Simulation summary

crystal & space group & case & functional & remark & result & observed \\
\hline
BaNiO2 & Cmcm, #63 & F atom occupying an O lattice site (FO), in the growth that favours it most & r²SCAN with HSE06 band edges & - & defect formation enthalpy with the Fermi energy at midgap 1.78 eV & - \\
orthorhombic Hf$_2$RuIr & Cmcm & - & r2SCAN meta-GGA & - & CIELAB lightness 75; color coordinate a* 1; b* 2; CIE 1976 a,b chroma 3 & - \\
monoclinic ordered Ba$_{0.75}$Sr$_{0.25}$MgF$_4$ & Cm & - & r²SCAN shifted to the HSE06 gap & - & RI (589 nm, ⊥ bc plane) 1.46; refractive index along the c axis at 589 nm 1.48; b-axis refractive index at 589 nm 1.48 & - \\
hexagonal Hf$_3$Nb$_2$Ge$_3$ & P6$_3$/mcm & - & r2SCAN meta-GGA & - & plasma energy 2.68 eV; Fermi velocity v$_F$ (rms) 3.05 ×10⁵ m/s; electrical resistivity times electron MFP 23.1 ×10⁻¹⁶ Ω m²; lowest plasma frequency ω$_p$ 2.22 eV; maximum plasma frequency 3.41 eV; ρλ product along the best axis 17.1 ×10⁻¹⁶ Ω m² & - \\
rhombohedral Y$_3$MnNi$_8$ & R3m & - & r2SCAN meta-GGA & - & density of states at the Fermi level 0.57 per eV per atom & - \\
Nb3Mo2Ru & Cmmm & - & HSE06 hybrid DFT & - & calculated VBM–CBM gap 0.00 eV & - \\
PrCd (110) on a gadolinium oxide (110) substrate & - & - & r²SCAN+rVV10 & this method failed a lab check: work of separation & ideal work of separation 1.90 J/m^2 & - \\
monoclinic K$_3$La$_2$PmTe$_6$ & C2/m & - & r²SCAN+rVV10 & - & effective hole mass parallel to b 0.54 mₑ; hole effective mass along the a axis 0.54 mₑ; effective hole mass along the ab-plane normal 2.3 mₑ & - \\
orthorhombic La$_2$TiO$_5$ & Pnma & point defect Al$_{\mathrm{Ti}}$ & r²SCAN with HSE06 band edges & - & unpaired electron number in the q = +2 state 1; unpaired electron number in the q = +1 state 0.00; unpaired electron number in the q = -1 state 0.00 & - \\
B2 MnZn & Pm-3m & - & r2SCAN meta-GGA & - & bulk elastic modulus 94 GPa & - \\
triclinic In$_3$Ga$_3$P$_2$SbAs$_3$ & P1 & - & BEEF-vdW & doubtful: it includes the strain energy of another functional's geometry & ΔE$_{mix}$ vs. C222 In$_3$Ga$_3$P$_2$Sb$_4$ and C222 In$_3$Ga$_3$P$_2$As$_4$ 8.019 meV atom⁻¹ & - \\
Ga$_{0.1}$In$_{0.9}$TaO$_4$ & P2/c & chemically disordered alloy & r2SCAN meta-GGA & - & mean atomic volume 11.9 A^3/atom & - \\
rhombohedral ordered ZnIn$_{1.5}$Al$_{0.5}$O$_4$ & R$\bar{3}$m & point defect O$_{\mathrm{i}}^{×}$, supercell of 28 atoms & HISS & - & calculated widest band gap in the vicinity of the Fermi level 4.029 eV; calculated electronic gap between occupied and empty levels 4.029 eV & - \\
tantalum hemicarbide/gallium nitride (10$\bar{1}$0) interface & - & - & r2SCAN meta-GGA & - & interface energy 1.09 J/m^2 & - \\
monoclinic AlRhBr$_2$Cl$_4$ & C2/c & - & r²SCAN+rVV10 & - & modulus of rigidity (G) 14 GPa; modulus of elasticity in tension 35 GPa & - \\
rhombohedral perovskite LaCuO$_3$ & - & - & PBEsol+U & without LO-TO splitting & highest Γ-point phonon frequency 569 cm^-1 & - \\
trigonal Ag$_{10}$In$_6$Ga & P$\bar{3}$1m & - & r2SCAN meta-GGA & - & CIELAB lightness 90; color coordinate a* 0.00; b* 1; CIE 1976 a,b chroma 1 & - \\
FePt2Cu & P4/mmm & - & r2SCAN meta-GGA & - & iron site moment 3.35 μ_B; platinum site moment 0.29 μ_B & - \\
monoclinic Li$_4$RhNbO$_6$ & C2 & - & r2SCAN meta-GGA & - & calculated smallest valence-to-conduction band separation at the same k-point 2.58 eV & - \\
amorphous Hf85Si10Al5 oxide & - & - & r²SCAN+rVV10 & a learned potential made the glass & volumetric mass density 8.57 g/cm³ & - \\
monoclinic CoAuSe$_4$ & P2/m & - & r2SCAN meta-GGA & - & nearest-neighbour Co–Se distance 2.39 angstrom; nearest-neighbour Au–Se distance 2.50 angstrom & - \\
orthorhombic LaMg$_2$NbN$_4$ & Pmn2$_1$ & hole carriers & r²SCAN + spin-orbit coupling & - & Seebeck coefficient (1e+18 cm⁻³ doping, 300 K) 644 μV K⁻¹; Seebeck coefficient (1e+19 cm⁻³ doping, 300 K) 446 μV K⁻¹; Seebeck coefficient (1e+20 cm⁻³ doping, 300 K) 253 μV K⁻¹; Seebeck coefficient (1e+21 cm⁻³ doping, 300 K) 95 μV K⁻¹ & - \\
triclinic Hf$_4$ZrTiS$_2$Se$_{10}$ & P1 & +1% (001) biaxial strain & r²SCAN+D3(BJ) & - & cell length a 7.220 angstrom; unit-cell parameter b 7.488 angstrom; lattice parameter c 9.596 angstrom; crystal density 6.404 g/cm³; average distance from each atom to its closest neighbor 2.589 angstrom; minimum distance from Zr to its nearest neighbors 2.667 angstrom & - \\
tetragonal FePdNi$_2$N & P4/mmm & - & PBEsol+SOC & - & N(E) within ~0.2 eV of E$_F$ 0.890 states/eV per atom; maximum spin magnetic moment on a single atom 2.689 μ_B; max. abs. orbital moment on a single atom 0.078 μ_B & - \\
Zr5Ge3 & P63/mcm & at 6 GPa & mBEEF & - & calculated VBM–CBM gap 0.00 eV & Zr5Ge3 (P63/mcm) at ambient pressure: band gap 0 eV (metallic, no gap) \\
orthorhombic Hf$_3$CN$_2$ & Immm & dilute-limit Pt incorporation & r2SCAN meta-GGA & - & dilute heat of solution of Pt 2.50 eV; enthalpy of dissolution per Pt atom at saturation 3.35 eV; lattice volume change per dissolved platinum atom 17.4 Å^3 & - \\
Y10OsAl3 & P63/mmc & - & r2SCAN meta-GGA & - & Y-4d N(E$_F$) per eV per Y atom 0.80; Os-5d N(E$_F$) per eV per Os atom 0.16; Al-3p N(E$_F$) per eV per Al atom 0.35 & - \\
monoclinic Rb$_2$K$_3$NaCl$_6$ & C2/m & - & r²SCAN+rVV10 & - & Bader partial charge averaged over Rb sites 0.84 e; Bader partial charge averaged over K sites 0.85 e; Bader partial charge averaged over Na sites 0.90 e; Bader partial charge averaged over Cl sites -0.85 e & - \\
tetragonal ordered Mg$_{0.5}$Zn$_{0.5}$Pt & P4/mmm & - & r2SCAN meta-GGA & - & nearest-neighbour Mg–Pt distance 2.70 angstrom; nearest-neighbour Pt–Zn distance 2.70 angstrom & - \\
cubic BaSrMgWO$_6$ & F$\bar{4}$3m & - & r²SCAN+rVV10 & - & crystal density 6.89 g/cm³; energy relative to competing phases 11 meV atom⁻¹; atomization energy per atom 6.22 eV atom⁻¹ & - \\
rhombohedral Ca$_4$Ag$_3$Bi & R$\bar{3}$m & (10$\bar{1}$1) surface plane, terminated by Ca over Ag & r2SCAN meta-GGA & - & work function Φ 2.98 eV & - \\
monoclinic AuS & C2/m & 300 K & r²SCAN+rVV10 & - & κ$_{lat}$ 9.2 W/(m·K); k$_L$ (no isotope scattering) 9.2 W/(m·K); phonon thermal conductivity for a grain size of 100 nm 6.2 W/(m·K); thermal diffusivity due to phonons 5.2 mm²/s; volumetric specific heat at constant volume 1.78 MJ/(m³ K); C$_v$-weighted anharmonic phonon linewidth as % of frequency 1.0 & - \\